crystal & space group & functional & result & experiment \\
\hline
TlNiO₃ & Pnma & DFT-r2SCAN & site-projected magnetic moment of Ni 0.97 μB & - \\
CoRh₃Pt₁₂ & P4/mmm & DFT-r2SCAN & site-projected magnetic moment of Co 2.31 μB & - \\
Ba₂Ca₆Ir & Fm3̄m & DFT-r2SCAN & site-projected magnetic moment of Ba 0.11 μB; site-projected magnetic moment of Ir 0.05 μB & - \\
UGe₃S₆ & P2₁/m & r2SCAN+rVV10 & site-projected magnetic moment of U 1.90 μB & - \\
Zr₂Co₃Pt₃ & Pmmm & DFT-r2SCAN & site-projected magnetic moment of Zr -0.25 μB & - \\
Au₂NpBr₆ & C2/c & r2SCAN+rVV10 & site-projected magnetic moment of Np 2.95 μB & - \\
FePd₃ & Pmmn & DFT-r2SCAN & site-projected magnetic moment of Fe 3.54 μB & FePd3 (Cu3Au type, Pm-3m): ordered moment = 2.72 μB (for Fe, ordered state) \\
Na₂LiMnBr₆ & P1 & r2SCAN+U+rVV10 & site-projected magnetic moment of Mn 4.06 μB & - \\
Sc₂CoSn₂ & I4₁/amd & DFT-r2SCAN & site-projected magnetic moment of Co 0.98 μB & - \\
Ni5Pt & Cm & DFT-r2SCAN & site-projected magnetic moment of Pt 0.32 μB & - \\
Gd(SH)₃ & P6₃/m & DFT-r2SCAN & site-projected magnetic moment of Gd 7.00 μB & - \\
WNi₅Ir₆ & Immm & DFT-r2SCAN & site-projected magnetic moment of W -0.03 μB & - \\
NiPd₂Pt & P4/mmm & DFT-r2SCAN & site-projected magnetic moment of Ni 1.01 μB; site-projected magnetic moment of Pd 0.32 μB; site-projected magnetic moment of Pt 0.36 μB & - \\
Co₂AlGe & Fm3̄m & DFT-r2SCAN & site-projected magnetic moment of Co 0.80 μB; site-projected magnetic moment of Al -0.04 μB & - \\
Mn₃Sn₂V(PO₄)₆ & R3 & r2SCAN+U & site-projected magnetic moment of V 0.80 μB & - \\
Ti2CrIr & Fm-3m & DFT-r2SCAN & site-projected magnetic moment of Ti -0.42 μB; site-projected magnetic moment of Cr 1.68 μB; site-projected magnetic moment of Ir 0.12 μB & - \\